Computed values

Sr4CuGa3 [Pmm2]; r²SCAN; density of states at the Fermi energy: 0.75 per eV per atom
trigonal silver nickel ruthenium fluoride (AgNiRuF6) [P-31c, trigonal]; r2SCAN+U; rms displacement of Ag along c at 298 K: 0.108 Å; u_rms,⊥c(Ag, 298 K): 0.130 Å; rms displacement of Ni along c at 298 K: 0.131 Å; u_rms,⊥c(Ni, 298 K): 0.100 Å; rms displacement of Ru along c at 298 K: 0.123 Å; u_rms,⊥c(Ru, 298 K): 0.095 Å
trigonal Pb2(BO3)Br [P321, trigonal], promethium on the lead site; r2SCAN with HSE06 band edges; number of unpaired non-4f electrons (q = +1): 0.00; number of unpaired non-4f electrons (q = 0): 1; number of unpaired non-4f electrons (q = -1): 0.00
Ba4Sn3O10 [I4/mmm]; r²SCAN; Ba-projected mean phonon frequency: 109 cm-1; Sn-projected mean phonon frequency: 218 cm-1; O-projected mean phonon frequency: 367 cm-1